Calculations on MnPSe3 in R-3 (T/K = 600) with r²SCAN+rVV10 yield a lattice thermal conductivity of 1.5 W m⁻¹ K⁻¹, an isotope-pure lattice thermal conductivity (LTC) of 1.5 W m⁻¹ K⁻¹, a lattice thermal conductivity of a polycrystal with 100 nm grains of 1.3 W m⁻¹ K⁻¹, a lattice thermal diffusivity of 0.89 mm²/s, a ρc_v of 1.73 MJ/(m³ K) and a heat-capacity-weighted anharmonic linewidth-to-frequency ratio in percent of 4.3.

With r2SCAN, we obtain for a (001)-oriented surface of Al2Zn2La in I4/mmm (top layer half a layer of La, then Zn) a workfunction of 2.18 eV.

Calculations on V3CP in Cmcm with r2SCAN yield a superconducting Tc for a Coulomb pseudopotential of 0.10 of 9.7 K and a superconducting Tc for a Coulomb pseudopotential of 0.16 of 4.8 K.

Calculations on Pb5Si3 in Amm2 with HSE06 yield a ΔEf of 0.40 eV/atom.

With PBEsol, we obtain for Cd6SSeTe4 in Cm a me* of 0.10 mₑ.

Calculations on Ag2Sr2SbP in P-6m2 with r²SCAN+rVV10 (remark: may be too low, without LO-TO splitting) yield a maximum phonon frequency of 243 1/cm.

Calculations on C8H2O3Br2 in P-1 with r²SCAN+rVV10 yield a m* of holes at 15° from the c-axis of 2.2 mₑ, a mh at 13° to [100] of 4.8 mₑ and a mh* (13° from b*) of 7.8 mₑ.

Calculations on a (100)-oriented surface of Hf3Ge2 in P4/mbm (top layer Ge, then Hf) with r2SCAN yield a workfunction of 4.09 eV.

Calculations on Ta4BaO11 in R32 with r2SCAN yield an elastic stiffness C11 of 233 GPa, an elastic stiffness C12 of 224 GPa, an elastic stiffness C13 of 106 GPa, an elastic stiffness C33 of 365 GPa, an elastic stiffness C44 of 106 GPa and an elastic stiffness C14 of -5.5 GPa.

Calculations on Mn2MgTe3 in P4/nmm with r²SCAN+rVV10 yield a K0 of 24 GPa.

Experiment gives SiO2 (amorphous) an electronic permittivity of 2.25. Experiment gives SiO2 (phase not stated) a size of the birefringence of 0.009. Experiment gives SiO2 (tridymite) a refractive index of 1.47 (at 589 nm). With r²SCAN shifted to the HSE06 gap, we obtain for SiO2 in P2_12_12_1 a zero-frequency electronic refractive index of 1.45, an ε∞ of 2.10, a real refractive index (589 nm) of 1.46, a birefringence in the long-wavelength limit of 0.002, a birefringence at a wavelength of 589 nm of 0.002 and an Abbe's number of 90.

With r²SCAN+rVV10, we obtain for PbTi3O7(001) covered by vanadium(110) a d_min (film–substrate) of 1.93 angstrom and a potential step due to the interface dipole of 0.456 eV.